DFT results

crystal & symmetry & case & theory & remark & result \\
\hline
SrRhGe$_{2}$Si & I4mm, no. 107 & - & r2SCAN & - & states at the Fermi level 0.34 per eV per atom \\
AgTi(SO4)2 & C2/m & - & r2SCAN+U & - & shear modulus 19.8 GPa; Young's modulus 51.6 GPa; Poisson ratio 0.30; density 3.66 g/cm³; hydrostatic bulk modulus 28.4 GPa; universal anisotropy index 4.1 \\
CsTlBr4 & P212121 & - & r2SCAN & - & powder d 5.07 pm/V; largest d with pump and harmonic polarised alike 6.93 pm/V; Miller ratio 0.298 pm/V \\
P42/nmc ZrO2(100), distorted by relaxation, on Pm-3m RuAl(110) & - & - & r2SCAN+rVV10 & this method missed its lab check & electronic permittivity of the film along the normal 5.27 \\
cubic perovskite potassium trifluoroferrate(II) & - & O$_\text{F}$, 16.7% O doping & HISS & doubtful: the result may have an error that comes from the set-up or the analysis & largest spin moment on one atom 3.864 μB \\
UPdAs$_{2}$ & P4/nmm, no. 129 & - & r2SCAN & - & mean Bader basin volume (U) 19.6 Å³; mean Bader basin volume (Pd) 16.6 Å³; mean Bader basin volume (As) 20.6 Å³ \\
SrAcAlS$_{4}$ & P2$_{1}$/m, no. 11 & - & r2SCAN+rVV10 & - & distance to the next valence band 0.26 eV \\
NiTi$_{2}$S$_{4}$ & C2/m, no. 12 & (100) face, terminated by half a plane of Ni over 2 S & r2SCAN & - & surface energy 0.53 J/m2 \\